First-principles data

r²SCAN with HSE06 band edges run on monoclinic Cu₂In₂TeS₃ (space group C2, monoclinic) finished: p-type doping limit above the VBM = -0.10 eV, n-type doping limit below the CBM = -0.13 eV